Simulation summary

formula; symmetry; method; remark; result
MoTi3; #71; r²SCAN; -; "conventional cell volume 133.0 Å³; number of atoms in the cell 8"
Ga2Mn3O8; #12; r2SCAN+U; -; "volume of the unit cell 282.4 Å³; number of formula units Z 2"
NaSnF3; R-3; r²SCAN; -; "unit cell volume (hexagonal axes, Z = 6) 577.5 Å³; volume per atom 19.25 Å³"
tetragonal O3PbTi; -; HSE; doubtful: it relaxed to a cell whose proportions differ from the given one's by over 8%; unit cell volume (Z = 1) 67.51 Å³